Computed values

compound & symmetry & functional & magnetic moment per atom [μ_B/atom] \\
\hline
LiAsP2O7 & P1 & r2SCAN & 0.00 \\
CrAt$_3$ & #163 & r2SCAN+rVV10 & 0.75 \\